Calculated properties

PET-OMat-S (machine-learned potential) gives L12 TiPd3 (remark: without LO-TO splitting) a maximum zone-center phonon frequency (no LO-TO splitting) of 205 cm⁻¹.
r²SCAN+rVV10 gives CsSnBr3 (Cmcm) a formation energy of -1.34 eV atom⁻¹.